Simulation summary

1. FeAgZn4 (P4/mmm): DFT (r2SCAN) ε′(633 nm) -9.1, ε″(633 nm) 20
2. Co5PdTe12 (C2/m): r2SCAN+rVV10 mean Bader atomic volume of cobalt 12.0 Å^3, mean Bader atomic volume of palladium 17.7 Å^3, mean Bader atomic volume of tellurium 28.7 Å^3
3. Ir5Sn7(101) surface (I4mm), top layer a half-occupied layer of Sn, then Ir: DFT (r2SCAN) work function φ 4.55 eV
4. MgMoN2 (P63/mmc), +1.6% uniaxial strain along [11-20]: DD-r2SCANH calculated band gap 1.13 eV
5. Ti3Ru (Fm-3m), at 7.5 GPa: AM05 atomic volume 14.3 Å^3/atom
6. Y2W4Ni3C3 (C2/c): DFT (r2SCAN) D(E_F) 0.58 per eV per atom
7. C13H15ClN2O (P21): r2SCAN+rVV10 H–O nearest-neighbor distance 1.01 angstrom, H–N nearest-neighbor distance 1.02 angstrom, C–H nearest-neighbor distance 1.08 angstrom, C–N nearest-neighbor distance 1.32 angstrom, closest C–C contact distance 1.37 angstrom, C–Cl nearest-neighbor distance 1.73 angstrom
8. Hf2GaAl3 (R-3m): HSE03 (remark: doubtful) density of states within about 0.2 eV of the Fermi energy 0.207 states/eV per atom
9. YHfPtPd (F-43m): DFT (PBEsol) lowest optical phonon frequency at Γ (imaginary shown as negative) 51.36 cm^-1
10. Rb2TeO4 (I-42m): DFT (LDA) electron effective mass 0.72 mₑ
11. ScMgZrTi (P4mm): DFT (r2SCAN) per-atom electron population of the occupied Sc(3d) states 2.0, DOS-weighted average of E − E_F over occupied Sc 3d states -0.99 eV, per-atom electron population of the occupied Zr(4d) states 3.4, DOS-weighted average of E − E_F over occupied Zr 4d states -1.39 eV, per-atom electron population of the occupied Ti(3d) states 2.8, DOS-weighted average of E − E_F over occupied Ti 3d states -1.14 eV
12. Gd6CoCl10 (P-1): r2SCAN+rVV10 B/G ratio 1.79, longitudinal wave speed c_L 2.89 km s⁻¹, shear wave velocity 1.63 km s⁻¹, mean sound velocity v_m 1.82 km s⁻¹, Debye characteristic temperature 179 K, minimum lattice thermal conductivity 0.38 W/m·K